Calculations on KCdAu3C6N6 (P312, No. 149) with r2SCAN shifted to the HSE06 gap yield a refractive index n (λ → ∞) of 1.89, a high-frequency dielectric constant ε_∞ of 3.59, a real part of the complex refractive index at 589 nm of 1.99, a Δn (long-wavelength limit) of 0.111, a birefringence at 589 nm of 0.046 and a reciprocal dispersive power of 9.7. With r2SCAN, we obtain for MgPd4P2 (Cmmm) a spectral width of the hyperbolic regime of 0.00 eV and an average interband contribution to Im(ε) in the 800–2500 nm range of 36.